First-principles data

Formula & Symmetry & Theory & Result \\
\hline
diamond (carbon) & - & GFN1-xTB (tight binding) & unit-cell volume 44.53 Å³; number of atoms in the cell 8 \\
monoclinic ReW4S9Te & Cm & HSE06+D3(BJ) & cell volume V 525.3 Å³; number of atoms in the cell 30 \\
MoP & Cmcm & r2SCAN+SOC & unit-cell volume 112.0 Å³; number of atoms in the cell 8; volume per atom 14.00 Å³ \\
orthorhombic HfLa2N3 & Immm & r²SCAN & unit cell volume 203.3 Å³; number of atoms in the cell 12 \\
PbCd4Te2Se3 & Cm & GGA-PBEsol & unit cell volume (Z = 2) 632.5 Å³ \\
trigonal W2Nb & P-3m1 & GGA-PBEsol & unit cell volume (6 atoms) 97.03 Å³; volume per atom 16.17 Å³ \\
HgSc5Cr5F30 & P1 & r2SCAN+U & cell volume (41 atoms) 602.3 Å³; volume per atom 14.69 Å³ \\
cubic GaOsNbMg & F-43m & PET-MAD-S 1.6+D3(BJ) (machine-learned potential) & unit cell volume 243.5 Å³; number of formula units Z 4 \\
PbSnO3 & R-3 & r²SCAN & cell volume (hexagonal axes, 30 atoms) 522.4 Å³ \\
orthorhombic NiRuMo2 & Pmm2 & BLYP & unit cell volume 58.89 Å³; number of formula units Z 1 \\
Ni3S2 & R32 & LDA & volume of the unit cell (hexagonal axes, 15 atoms) 186.0 Å³ \\
tetragonal Al4Ru5W & P4/mmm & r²SCAN & conventional cell volume (10 atoms) 135.9 Å³ \\
tetragonal Cu3Ni2 & I4/mmm & SevenNet-l3i5 (machine-learned potential) & unit cell volume (Z = 2) 113.2 Å³ \\
Tl2ThTe3 & P21/m & r2SCAN+rVV10 & volume of the conventional unit cell 447.5 Å³; number of atoms in the cell 12 \\
TiMnCo4 & F-43m & LDA & volume of the conventional unit cell (Z = 4) 269.2 Å³ \\
BaMn2Bi2 & I4/mmm & r2SCAN+rVV10 & conventional cell volume (Z = 2) 293.1 Å³ \\